DFT results

DFT-LDA predicts that MgYNS (space group #123) has a conventional cell volume (Z = 1) of 62.50 Å³.
r²SCAN+D3(BJ)-ATM predicts that high-pressure rhombohedral KO3Cl has a conventional cell volume (hexagonal axes) of 236.4 Å³ and a number of formula units Z of 3.
r2SCAN meta-GGA gives SnO2 (space group Fd-3m) a conventional cell volume of 687.6 Å³ and a number of formula units Z of 8.
mBEEF gives TiMoGe (space group #129) a conventional cell volume of 90.80 Å³ and a number of atoms in the cell of 6.
r2SCAN meta-GGA predicts that YPd2Al (space group #194) has a conventional cell volume (8 atoms) of 149.6 Å³ and a volume per atom of 18.70 Å³.
GGA-PBE gives HfGa8 (space group #139) a cell volume V of 328.9 Å³ and a number of formula units Z of 2.
DFT-LDA gives MoNi4 (space group #87) a unit-cell volume (10 atoms) of 109.3 Å³ and a volume per atom of 10.93 Å³.
r2SCAN meta-GGA predicts that C15 ZrFe2 (space group #227) has a unit cell volume of 358.1 Å³ and a number of atoms in the cell of 24.
PBEsol+D3 predicts that CO2 (space group #136) has a unit cell volume (6 atoms) of 85.41 Å³.
GGA-PBEsol gives SiGe5N8 (space group #166) a volume of the unit cell (hexagonal axes, 42 atoms) of 413.3 Å³ and a volume per atom of 9.840 Å³.
optB86b-vdW predicts that (SeBrF5)(SeF6)11 (space group #1) has a cell volume of 1214 Å³ and a number of atoms in the cell of 84.
r²SCAN+D3(BJ) predicts that 3R-NbS2 has a volume of the conventional unit cell (hexagonal axes) of 174.9 Å³ and a number of formula units Z of 3.